## HfGa3Al2 [Cmmm, #65]
DFT (r2SCAN) results
unit cell volume (12 atoms): 200.6 Å³

## Pd2CdIn5 [Amm2, #38]
PET-OMat-S (machine-learned potential) results
unit cell volume (16 atoms): 356.3 Å³

## orthorhombic tridymite (SiO2) [C2221]
MACE-MPA-0 (machine-learned potential) results
unit cell volume (Z = 8): 379.2 Å³

## Sc2S3 [R-3, #148]
r²SCAN+rVV10 results
unit cell volume (hexagonal axes): 644.3 Å³
number of formula units Z: 6

## ordered Hf0.5Zr0.5C [P4/mmm, #123]
DFT (PBE) results
unit cell volume (4 atoms): 50.63 Å³

## K2AgIn3Se6 [C2/c, #15]
hybrid DFT (HSE06) results
unit cell volume (96 atoms): 2987 Å³

## In2GaAs3 [P3m1]
PBE+D3(BJ) results
unit cell volume: 161.5 Å³
number of atoms in the cell: 6

## Sc4RuCu3 [Im-3m, #229]
DFT (r2SCAN) results
unit cell volume (Z = 2): 267.5 Å³
volume per atom: 16.72 Å³